Crystal & Symmetry & Theory & Remark & Result \\
\hline
NaAcPdO$_{3}$ & Immm, No. 71 & r²SCAN shifted to the HSE06 gap & - & theoretical absorption onset energy minus bandgap 0.98 eV; E$_{onset}$ (direct absorption, α = 10/μm) 3.08 eV; α$_{direct}$ at λ = 589 nm 0.00 per μm; theoretical maximum power conversion efficiency of a 0.5 μm thick solar cell from direct absorption 6.1 % \\
NiTeO$_{4}$ & P2$_{1}$/c, No. 14 & r²SCAN+U shifted to the HSE06 gap & - & theoretical absorption onset energy minus bandgap 0.60 eV; E$_{onset}$ (direct absorption, α = 10/μm) 3.90 eV; α$_{direct}$ at λ = 589 nm 0.00 per μm; theoretical maximum power conversion efficiency of a 0.5 μm thick solar cell from direct absorption 2.8 % \\
GdY$_{2}$N$_{3}$ & P$\bar{3}$m1, No. 164 & r²SCAN shifted to the HSE06 gap & - & theoretical absorption onset energy minus bandgap 0.47 eV; E$_{onset}$ (direct absorption, α = 10/μm) 1.67 eV; α$_{direct}$ at λ = 589 nm 19 per μm; theoretical maximum power conversion efficiency of a 0.5 μm thick solar cell from direct absorption 15.6 % \\
NdTbBr$_{5}$ & P2$_{1}$/m, No. 11 & r²SCAN+rVV10 shifted to the HSE06 gap & 4f levels left out & theoretical absorption onset energy minus bandgap 0.20 eV; E$_{onset}$ (direct absorption, α = 10/μm) 1.75 eV; α$_{direct}$ at λ = 589 nm 7.3 per μm; theoretical maximum power conversion efficiency of a 0.5 μm thick solar cell from direct absorption 23.5 % \\
Zn$_{3}$InAlSe$_{6}$ & R3, No. 146 & r²SCAN+rVV10 shifted to the HSE06 gap & - & theoretical absorption onset energy minus bandgap 0.13 eV; E$_{onset}$ (direct absorption, α = 10/μm) 3.67 eV; α$_{direct}$ at λ = 589 nm 0.00 per μm; theoretical maximum power conversion efficiency of a 0.5 μm thick solar cell from direct absorption 13.1 % \\
ScSe2 & C2/m & r²SCAN shifted to the HSE06 gap & - & theoretical absorption onset energy minus bandgap 1.11 eV; E$_{onset}$ (direct absorption, α = 10/μm) 2.25 eV; α$_{direct}$ at λ = 589 nm 4.7 per μm; theoretical maximum power conversion efficiency of a 0.5 μm thick solar cell from direct absorption 8.2 % \\
Ba$_{6}$As$_{3}$P & P2$_{1}$/c, No. 14 & r²SCAN+rVV10 shifted to the HSE06 gap & - & theoretical absorption onset energy minus bandgap 0.33 eV; E$_{onset}$ (direct absorption, α = 10/μm) 2.17 eV; α$_{direct}$ at λ = 589 nm 8.4 per μm; theoretical maximum power conversion efficiency of a 0.5 μm thick solar cell from direct absorption 23.5 % \\
Li2MgHgF8 & Cmmm & r²SCAN shifted to the HSE06 gap & - & theoretical absorption onset energy minus bandgap 0.15 eV; E$_{onset}$ (direct absorption, α = 10/μm) 1.68 eV; theoretical maximum power conversion efficiency of a 0.5 μm thick solar cell from direct absorption 27.5 % \\
Tl$_{2}$PuSbSe$_{4}$ & P2/m, No. 10 & r²SCAN+rVV10 shifted to the HSE06 gap & - & theoretical absorption onset energy minus bandgap 0.31 eV; E$_{onset}$ (direct absorption, α = 10/μm) 1.90 eV; α$_{direct}$ at λ = 589 nm 17 per μm; theoretical maximum power conversion efficiency of a 0.5 μm thick solar cell from direct absorption 24.6 % \\
tin(II) selenide (SnSe) & P2$_{1}$/m, No. 11 & r²SCAN+rVV10 shifted to the HSE06 gap & - & theoretical absorption onset energy minus bandgap 0.59 eV; E$_{onset}$ (direct absorption, α = 10/μm) 1.70 eV; α$_{direct}$ at λ = 589 nm 44 per μm; theoretical maximum power conversion efficiency of a 0.5 μm thick solar cell from direct absorption 11.8 % \\
NpIBr6 & C2/m & r²SCAN+rVV10 shifted to the HSE06 gap & - & theoretical absorption onset energy minus bandgap 0.01 eV; E$_{onset}$ (direct absorption, α = 10/μm) 2.13 eV; α$_{direct}$ at λ = 589 nm 8.4 per μm; theoretical maximum power conversion efficiency of a 0.5 μm thick solar cell from direct absorption 28.2 % \\
NaCaAs & Pnma, No. 62 & r²SCAN shifted to the HSE06 gap & - & theoretical absorption onset energy minus bandgap 0.07 eV; E$_{onset}$ (direct absorption, α = 10/μm) 2.42 eV; α$_{direct}$ at λ = 589 nm 2.1 per μm; theoretical maximum power conversion efficiency of a 0.5 μm thick solar cell from direct absorption 23.8 % \\